Calculated properties

- lanthanum vanadite (LaVO₃) (Pnma, orthorhombic), Ce(V) center, 1 in 8: PBEsol (remark: not the ground state; doubtful) ΔE_sub -0.13 eV
- Ta₂Ba₃O₇ (I4/mmm, tetragonal), Y(Ta) center, 1 in 4: HSE06 (remark: doubtful: it includes the strain energy of another functional's geometry) ΔE_sub -3.25 eV
- beta-mercury sulfide (F-43m, cubic), As(Hg) center, 1 in 27: PBEsol ΔE_sub 1.37 eV
- kotulskite (palladium monotelluride) (P6₃/mmc, hexagonal), Mg(Pd) center, 1 in 16: PBEsol ΔE_sub -0.51 eV
- CsAgCdTe2 (I-4m2), Al substituting for Cd, 1 in 5: mBEEF ΔE_sub 0.97 eV
- Ba2Mg2Ga (P-1), Cd substituting for Ga, 1 in 6: PBEsol ΔE_sub 0.26 eV
- Al₂Co₃Nb (P4/mmm, tetragonal), Cd(Al) center, 1 in 8: PBEsol ΔE_sub 2.65 eV
- CoFe₃Nb₂ (R-3m, rhombohedral), Mn(Co) center, 1 in 4: SevenNet-l3i5 (machine-learned potential) ΔE_sub 0.00 eV
- Ba2Sr3InGa5 (P-6m2), Cd substituting for Ga (3-fold site), 1 in 20: HSE06 (remark: doubtful: it includes the strain energy of another functional's geometry) ΔE_sub 0.39 eV
- Sn5Ge7 (P3m1), Bi substituting for Ge (site 1 of 7), 1 in 21: MS1 (remark: doubtful: it includes the strain energy of another functional's geometry) ΔE_sub 0.53 eV
- V2AlC MAX phase (P63/mmc), O substituting for C, 1 in 8: r2SCAN ΔE_sub -1.91 eV
- Mg₃Sr₄ (Cmmm, orthorhombic), Ag(Mg) center, 1 in 12: vdW-DF-C09 (remark: doubtful: it includes the strain energy of another functional's geometry) ΔE_sub 0.16 eV
- palladium diselenide (PdSe₂) (Pa-3, cubic), C(Se) center, 1 in 16: HSE06 ΔE_sub 3.68 eV
- TaTi₂Ge (P4/mmm, tetragonal), Pb(Ge) center, 1 in 8: MS0 (remark: doubtful: it includes the strain energy of another functional's geometry) ΔE_sub 1.45 eV
- Ag2CuAsS4 (I-4), Au substituting for Ag (site 1 of 2), 1 in 8: optB88-vdW (remark: doubtful: it includes the strain energy of another functional's geometry) ΔE_sub 0.60 eV
- Ag₂BaGeSe₄ (I222, orthorhombic), Bi(Se) center, 1 in 16: PET-MAD-S 1.6 (machine-learned potential) ΔE_sub 2.09 eV
- IrCrTi₂ (P4/mmm, tetragonal), Ag(Ir) center, 1 in 8: r2SCAN+rVV10 (remark: doubtful: the cells may be in different spin or electronic states, so their differences needn't come from the stated change) ΔE_sub 1.93 eV
- CuAl2-type dichromium boride, Ti(Cr) center, 1 in 16: r2SCAN ΔE_sub -0.31 eV
- K₂N₂O₅ (P1, triclinic), F(O) center (site 2 of 5), 1 in 20: SevenNet-l3i5 (machine-learned potential) ΔE_sub -0.23 eV
- indium monotelluride-II, Al(In) center, 1 in 16: PET-OMat-S (machine-learned potential) ΔE_sub 0.27 eV
- AuNb₃ (Pm-3n, cubic), Li(Nb) center, 1 in 24: PET-MAD-S 1.6 (machine-learned potential) ΔE_sub 0.21 eV
- AlIn₂N₂P (Pm, monoclinic), Si(P) center (next to 4 In), 1 in 4: LDA (remark: doubtful: it includes the strain energy of another functional's geometry) ΔE_sub 1.45 eV
- ZnHf₄GeC₂ (P-6m2, hexagonal), Sc(Hf) center (site 2 of 2), 1 in 16: HSE06 ΔE_sub 0.29 eV
- tritin tetroxide (Sn₃O₄) (P2₁/c, monoclinic), Au(Sn) center (3-fold site), 1 in 12: PBEsol (remark: doubtful: it includes the strain energy of another functional's geometry) ΔE_sub 4.30 eV
- HgZn2Te3 (Pm), Ga substituting for Zn (site 4 of 4), 1 in 8: PET-MAD-S 1.6 (machine-learned potential) ΔE_sub 0.51 eV
- Pd₃Ti₂Te₈Se₂ (P3m1, trigonal), Zr(Ti) center (next to 3 Se and 3 Te), 1 in 6: r2SCAN+SOC (remark: doubtful: it includes the strain energy of another functional's geometry) ΔE_sub -0.91 eV
- Zr6InAl (Pm-3), Ge substituting for Al, 1 in 4: vdW-DF3-opt1 ΔE_sub -0.46 eV
- Rh₅Y₂P₂ (P4/mmm, tetragonal), Se(P) center, 1 in 8: mBEEF (remark: doubtful: it includes the strain energy of another functional's geometry) ΔE_sub 1.28 eV
- Cd5ZnS5Te (P3m1), Ag substituting for Cd (site 3 of 5), 1 in 20: PBEsol ΔE_sub 1.43 eV
- Pt₂BaAs₂ (I4/mmm, tetragonal), P(As) center, 1 in 10: PET-MAD-S 1.6 (machine-learned potential) ΔE_sub -0.14 eV
- GaAg₂CaS₄ (I-42m, tetragonal), Te(S) center, 1 in 16: LDA (remark: doubtful: it includes the strain energy of another functional's geometry) ΔE_sub 1.06 eV
- Zn₃S₂Te (R3m, rhombohedral), Al(Zn) center (next to 3 S and 1 Te), 1 in 12: r2SCAN ΔE_sub 1.21 eV